Computed values

Task: estimate the r²SCAN + spin-orbit coupling result for gudmundite (FeSbS) (remark: The undoped crystal's own electrons and holes change the coefficient by 10 μV/K or more up to 10¹⁸ per cm³ at 600 K and up to 10²⁰ at 900 K, and the second set's often at heavier doping and lower temperature too. Those values, of which some even have their sign reversed, hang on the gap, and on giving electrons and holes the same relaxation time. r2SCAN usually makes a gap too narrow).
Answer: n_i at 600 K 4.2e+17 per cm³ and n_i at 900 K 1.2e+19 per cm³

Q: What does r²SCAN + spin-orbit coupling give for HgAg2SiTe4 in I-42m (remark: The undoped crystal's own electrons and holes change the coefficient by 10 μV/K or more up to 10¹⁸ per cm³ at 300 K, up to 10¹⁹ at 600 K and up to 10²⁰ at 900 K, and the second set's often at heavier doping and lower temperature too. Those values, of which some even have their sign reversed, hang on the gap, and on giving electrons and holes the same relaxation time. r2SCAN usually makes a gap too narrow. HSE06 gives these bands a gap of 0.48 eV)?
A: The n_i at 300 K is 2.2e+17 per cm³, the n_i at 600 K is 2.8e+18 per cm³ and the n_i at 900 K is 1.2e+19 per cm³.